First-principles data

DD-RSH-CAM with spin-orbit coupling gives Zn₃WN₄ [Pmn2₁, orthorhombic] a calculated excess of the least direct gap over the band gap by DD-RSH-CAM of 0.23 eV.